CrMoSe4 (P-6m2, #187) / r2SCAN+rVV10 / relative change in magnetic moment per unit volumetric strain, (dM/M)/(dV/V) 0.52 / bulk modulus of elasticity 35.1 GPa
Gd2SiO5 (C2/c, #15) / DFT (r2SCAN) / relative change in magnetic moment per unit volumetric strain, (dM/M)/(dV/V) 0.01 / bulk modulus of elasticity 85.0 GPa
SrVCoAs2 (I-4m2) / DFT (r2SCAN) / relative change in magnetic moment per unit volumetric strain, (dM/M)/(dV/V) 1.33 / bulk modulus of elasticity 65.7 GPa
Fe4GaAl5 (Pmmm) / DFT (r2SCAN) / relative change in magnetic moment per unit volumetric strain, (dM/M)/(dV/V) 2.57 / bulk modulus of elasticity 109 GPa
Sc5Pb3 (P63/mcm, #193) / DFT (r2SCAN) / relative change in magnetic moment per unit volumetric strain, (dM/M)/(dV/V) 9.45
Sc3FeC4 (Immm) / DFT (r2SCAN) / relative change in magnetic moment per unit volumetric strain, (dM/M)/(dV/V) 2.51 / bulk modulus of elasticity 171 GPa
Ni5RhSe8 (F-43m, #216) / DFT (r2SCAN) / relative change in magnetic moment per unit volumetric strain, (dM/M)/(dV/V) 16.1 / bulk modulus of elasticity 98.4 GPa
La5NiPb3 (P63/mcm, #193) / DFT (r2SCAN) / relative change in magnetic moment per unit volumetric strain, (dM/M)/(dV/V) -0.85 / bulk modulus of elasticity 48.5 GPa
Ca2AlRhO6 (C2/m, #12) / DFT (r2SCAN) / relative change in magnetic moment per unit volumetric strain, (dM/M)/(dV/V) 0.05 / bulk modulus of elasticity 187 GPa
BiCrBO5 (C2/c, #15) / r2SCAN+U / relative change in magnetic moment per unit volumetric strain, (dM/M)/(dV/V) 0.38 / bulk modulus of elasticity 175 GPa
TaCo6Al5 (Cmmm) / DFT (r2SCAN) / relative change in magnetic moment per unit volumetric strain, (dM/M)/(dV/V) 2.25 / bulk modulus of elasticity 183 GPa
CrMnB2 (Amm2, #38) / DFT (r2SCAN) / relative change in magnetic moment per unit volumetric strain, (dM/M)/(dV/V) 1.61 / bulk modulus of elasticity 258 GPa
BaSr2 (Cmcm, #63) / DFT (r2SCAN) / relative change in magnetic moment per unit volumetric strain, (dM/M)/(dV/V) -0.25 / bulk modulus of elasticity 10.8 GPa
Co3ZnN (Pm-3m, #221) / DFT (r2SCAN) / relative change in magnetic moment per unit volumetric strain, (dM/M)/(dV/V) 0.95 / bulk modulus of elasticity 221 GPa
Ag4HfF10 (I4/m) / DFT (r2SCAN) / relative change in magnetic moment per unit volumetric strain, (dM/M)/(dV/V) 0.11 / bulk modulus of elasticity 88.4 GPa
LuCrO3 (Pnma) / r2SCAN+U / relative change in magnetic moment per unit volumetric strain, (dM/M)/(dV/V) 0.25 / bulk modulus of elasticity 213 GPa